According to DFT-r2SCAN, the CaF2-type PtGa2 (100) surface (terminated by half a plane of Ga over Pt) has a workfunction of 4.1 eV.

At the r²SCAN+rVV10 level, the (103) surface of Sr2Sb (I4/mmm) (ending in half a plane of Sr over Sr and Sb) shows a workfunction of 2.4 eV.

According to DFT-r2SCAN, the HoRh2Si2 (101) surface (I4/mmm, tetragonal) (terminated by half a plane of Ho over Rh) has a workfunction of 3.6 eV.

At the HISS level, the (100) surface of Co3Pd (I4/mmm) (3.6 Å film) (remark: doubtful: the result may owe much to the strain of another method's geometry) shows a workfunction of 4.5 eV.

At the DFT-r2SCAN level, the ZrTa3NbN6 (11-22) surface (P6322, hexagonal) shows a workfunction of 4.0 eV.

At the DFT-r2SCAN level, the (111) surface of Zr2Ir (I4/mcm) shows a workfunction of 3.8 eV.

At the DFT-r2SCAN level, the LaRh3B2 (10-10) surface (P6/mmm, hexagonal) (terminated by B over 2 Rh) shows a workfunction of 5.2 eV.

According to DFT-r2SCAN, the TaRh2Ga (110) surface (P4/mmm, tetragonal) (d_slab = 6.1 Å) has a workfunction of 4.5 eV.

According to DFT-r2SCAN, the ZrVGe (001) surface (I4/mmm, tetragonal) (terminated by Zr over Ge) has a workfunction of 3.0 eV.

At the DFT-r2SCAN level, the MoCr2C (100) surface (Cmcm, orthorhombic) (terminated by MoCr2C over MoCr2C) shows a workfunction of 4.1 eV.

At the DFT-PBEsol level, the V6Mo (100) surface (C2/m, monoclinic) (d_slab = 4.4 Å) shows a workfunction of 3.9 eV.

According to DFT-r2SCAN, the Y6In2O (111) surface (Fm-3m, cubic) (terminated by half a plane of O over Y3In) has a workfunction of 3.4 eV.

At the r²SCAN+rVV10 level, the NbCoCuIn (110) surface (F-43m, cubic) (d_slab = 10.8 Å) shows a workfunction of 4.6 eV.

At the DFT-r2SCAN level, the pyrite-type CuTe2 (100) surface (terminated by Te over Cu) shows a workfunction of 4.9 eV.

At the DFT-r2SCAN level, the BaPdSn3 (101) surface (I4mm, tetragonal) (terminated by half a plane of Ba over Sn and Sn) shows a workfunction of 2.8 eV.

At the AM05 level, the (010) surface of Y3Co2Sn3 (C2/m) (6.5 Å film) shows a workfunction of 3.5 eV.